We ran r2SCAN+rVV10 with HSE06 band edges on N at the S position in Bi2OS2 (P4/nmm) (growth environment most conducive to this defect, lattice site 2c (0.25, 0.25, 0.39)) (remark: further charges may be stable) and found that its formation energy with Fermi level in mid gap is 3.07 eV.